Calculated properties

Compound & Space group & System & Method & Magnetic moment [μB/atom] \\
\hline
CuCrTe$_{2}$ & R$\bar{3}$m & at 2 GPa & HSE06 & 0.75 \\
Nb6FePt & Pm-3 & - & r2SCAN & 0.00 \\
ordered NaBa$_{0.5}$Ca$_{0.5}$Ta$_{2}$O$_{6}$ & Immm & - & PBEsol & 0.00 \\
AgCuPu$_{2}$O$_{8}$ & P$\bar{1}$ & - & r²SCAN+U & 0.00 \\
ordered Rb$_{1.5}$Na$_{0.5}$IrO$_{4}$ & C2/m & - & r2SCAN & 0.00 \\
SrZrGeO$_{5}$ & C2/c & - & r²SCAN+rVV10 & 0.00 \\
CdPdRh$_{2}$O$_{6}$ & Cmmm & - & r2SCAN & 0.16 \\
Hg$_{5}$Ga$_{2}$Te$_{8}$ & I$\bar{4}$m2 & - & r²SCAN+rVV10 & 0.00 \\